DFT results

1. As2Te2S in R-3m, P interstitial defect (P_i): the study of a defect (r²SCAN+rVV10, against HSE06's band edges) defect formation energy at mid-gap under the most favorable growth conditions 2.10 eV, interstitial E_f at EF = Eg/2 (elemental chemical potential) 1.90 eV
2. ruthenium aluminum germanide (Ru2AlGe) in P4/mmm: DFT (r2SCAN) unsigned quadrupole coupling constant (QCC) of Al 2.30 MHz, max. NQR freq. (Al) 0.691 MHz, Vzz at the Ge nucleus -1.42 ×10²¹ V/m², Ge quadrupolar asymmetry parameter ηQ 0.00, unsigned quadrupole coupling constant (QCC) of Ge 6.75 MHz, max. NQR freq. (Ge) 1.13 MHz